First-principles data

We ran r²SCAN on the orthorhombic BaCuScSe3(100) surface [Cmcm] (terminated by BaCuScSe3 over BaCuScSe3) and found that its surface energy is 0.7 J m-2.
We ran HSE on orthorhombic CaCoOS [Cmc21] (sheared by +4.5% between the [010] and [100] axes) and found that its computed E_g is 3.2 eV.
We ran r²SCAN on hexagonal YRh6Sb4 [P-6m2] and found that its ħω_p (intraband, unscreened) is 2.54 eV, its lowest unscreened intraband plasma energy over electric-field directions is 2.43 eV, its lowest volume plasmon energy E_p is 18.84 eV, its total solar absorptance of an opaque surface is 49 %, its T_vis of a 10 nm film is 22 % and its width of the hyperbolic frequency range is 0.00 eV.
When trigonal La2ON [P-3m1] is calculated with r²SCAN, the perceptual lightness L* is 52, the CIE 1976 a* coordinate is 2, the CIE 1976 b* coordinate is 1 and the CIELAB chroma is 2.
We ran r²SCAN+D3(BJ)-ATM on triclinic C4H6N2Te4 [P-1] (at 1 GPa) and found that its cell volume per atom is 15 A^3/atom.
When Mg4CdHgTe6 [P1] is calculated with MACE-MPA-0 (machine-learned potential), the ΔH_f is -0.7 eV/atom.
When Sc5Co4Si10 [P4/mbm] is calculated with GGA-PBEsol, the unscreened plasma energy ħω_pl is 2.9 eV, the RMS Fermi speed is 0.33 ×10⁶ m/s, the electron–phonon coupling-weighted log-average phonon energy ħω_log is 19 meV, the coupling-weighted RMS phonon energy is 24 meV, the λ⟨(ħω)²⟩ is 310 meV² and the phonon energy at 50% of the integrated e-ph coupling strength λ is 20 meV.
We ran r²SCAN on Cd2MgHg2ZnS6 [Cm] (-1% biaxial strain in the (001) plane) and found that its lowest ω_opt(Γ) (< 0 if imaginary) is 21.09 1/cm.